In the lab, In2Se3 (phase not stated) shows an electron mass of 0.24 m_e. We ran r2SCAN+rVV10 on indium(III) selenide (I4₁md) and found that its electron eff. mass (ab plane) is 0.23 m0 and its me* along c is 0.25 m0.

When As₂Au₂K₃Na (Pm) is calculated with r2SCAN+rVV10, the electron effective mass along [010] is 0.13 m0, the me* (16° from [10−1]) is 0.67 m0 and the me* (18° from [101]) is 0.86 m0.

We ran DFT (r2SCAN) on AsBa₂FeO₃Sc (P4/nmm) and found that its electron eff. mass (ab plane) is 0.84 m0.

When LiMn₄O₈ (P2₁2₁2₁) is calculated with r2SCAN+U, the me* along c is 3.2 m0, the effective electron mass in the a direction is 4.8 m0 and the electron effective mass along [010] is 5.7 m0.

When Cl₂HLu (P6₃/mmc) is calculated with r2SCAN+rVV10, the electron eff. mass (ab plane) is 0.87 m0 and the me* along c is 2.2 m0.

We ran r2SCAN+U on F₃Fe₂O (Imma) and found that its effective electron mass in the a direction is 1.7 m0 and its electron effective mass along [010] is 26 m0.

When C13H15Cl2NO (P21) is calculated with r2SCAN+rVV10, the electron effective mass along [010] is 5.3 m0, the effective mass of conduction electrons along a direction inclined 3° to the reciprocal lattice vector a* is 13 m0 and the effective mass of electrons at an angle of 3° to the crystallographic c axis is 40 m0.

We ran r2SCAN+rVV10 on C₁₂H₁₂BiBr₃N₂ (P-1) and found that its me* (8° from [110]) is 1.0 m0, its me* (4° from [1−10]) is 2.1 m0 and its electron effective mass perpendicular to the ab plane is 9.7 m0.

We ran r2SCAN+U on CaFeLaMnO₆ (Pc) and found that its electron effective mass along [010] is 1.4 m0, its electron m* at 3° relative to the a–b plane normal is 1.4 m0 and its electron effective mass along a direction 3° from [100] is 1.6 m0.

When AgKO₂ (Pmmm) is calculated with DFT (r2SCAN), the effective electron mass in the a direction is 0.54 m0, the me* along c is 0.72 m0 and the electron effective mass along [010] is 4.0 m0.

We ran r2SCAN+rVV10 on SrCaSb (I4/mmm) and found that its electron eff. mass (ab plane) is 0.50 m0 and its me* along c is 0.90 m0.

We ran DFT (r2SCAN) on calcium nitride (Pbcn) and found that its me* along c is 0.30 m0, its effective electron mass in the a direction is 0.31 m0 and its electron effective mass along [010] is 0.33 m0.

We ran DFT (r2SCAN) on Cu₄FeGe₂S₈Zn (Amm2) and found that its me* along c is 6.0 m0, its electron effective mass along [010] is 10 m0 and its effective electron mass in the a direction is 24 m0.

We ran DFT (r2SCAN) on Ga4TiO8 (C2/m) and found that its electron effective mass along [010] is 0.88 m0, its effective mass of electrons at an angle of 9° to the crystallographic c axis is 3.3 m0 and its effective mass of conduction electrons along a direction inclined 9° to the reciprocal lattice vector a* is 11 m0.

When AmCl₃Cs (P4/mbm) is calculated with r2SCAN+rVV10, the electron eff. mass (ab plane) is 0.40 m0 and the me* along c is 0.37 m0.

We ran r2SCAN+rVV10 on Na3Cr2TiTe6 (C2/m) and found that its effective mass of electrons at an angle of 5° to the crystallographic c axis is 2.2 m0 and its effective mass of electrons in the plane perpendicular to that direction is 1.2 m0.

When FrMgI3 (P63/mmc) is calculated with r2SCAN+rVV10, the electron eff. mass (ab plane) is 0.51 m0 and the me* along c is 0.39 m0.

When Br₄CaYb (Cmmm) is calculated with r2SCAN+rVV10, the me* along c is 0.42 m0, the electron effective mass along [010] is 0.57 m0 and the effective electron mass in the a direction is 1.4 m0.

When ClLuO₄Sb₂ (P4/mmm) is calculated with DFT (r2SCAN), the electron eff. mass (ab plane) is 0.27 m0 and the me* along c is 0.36 m0.

When Sc(NH3)Cl3 (P-1) is calculated with r2SCAN+rVV10, the me* (17° from [11−1]) is 3.7 m0, the me* (19° from [1−10]) is 10 m0 and the me* (5° from [111]) is 12 m0.

When Cd₂F₉Rb₃Sn (P-3m1) is calculated with DFT (r2SCAN), the electron eff. mass (ab plane) is 0.54 m0 and the me* along c is 0.48 m0.

When BiCd₂Na₃O₆ (C2/m) is calculated with DFT (r2SCAN), the electron m* at 9° relative to the a–b plane normal is 0.37 m0 and the effective mass of electrons in the plane perpendicular to that direction is 0.34 m0.

When CeCl₈CsCu₂ (C2/m) is calculated with r2SCAN+U, the electron effective mass along [010] is 3.7 m0 and the effective electron mass in the a direction is 4.6 m0.

When CdCl₉Mg₂Rb₃ (P-3m1) is calculated with r2SCAN+rVV10, the electron eff. mass (ab plane) is 0.38 m0 and the me* along c is 0.44 m0.

We ran DFT (r2SCAN) on Li2SnF6 (P42/mnm) and found that its electron eff. mass (ab plane) is 0.82 m0 and its me* along c is 0.79 m0.

We ran r2SCAN+rVV10 on C₂₂H₃₀N₂O₁₂ (P-1) and found that its electron effective mass along a direction 10° from [100] is 3.5 m0, its electron effective mass at 11° from the normal to the ac plane is 5.5 m0 and its electron m* at 2° relative to the a–b plane normal is 29 m0.

When thorium nitride iodide (P4/nmm) is calculated with r2SCAN+rVV10, the electron eff. mass (ab plane) is 0.56 m0 and the me* along c is 6.1 m0.

When Ni₃O₆Po (R3) is calculated with r2SCAN+U, the electron eff. mass (ab plane) is 0.41 m0 and the me* along c is 0.39 m0.

We ran DFT (r2SCAN) on In₅KS₈ (C2/m) and found that its me* (21° from [101]) is 0.25 m0 and its effective mass of electrons in the plane perpendicular to that direction is 0.19 m0.

We ran r2SCAN+U on B₂Ba₂MnO₆ (R-3m) and found that its electron eff. mass (ab plane) is 0.64 m0 and its me* along c is 0.34 m0.

When high-temperature clinopyroxene CrLiO₆Si₂ is calculated with r2SCAN+U, the electron effective mass along a direction 2° from [100] is 3.8 m0, the electron effective mass along [010] is 4.7 m0 and the electron m* at 2° relative to the a–b plane normal is 23 m0.

When NaNdSeS (R3m) is calculated with r2SCAN+rVV10, the electron eff. mass (ab plane) is 0.47 m0 and the me* along c is 0.63 m0.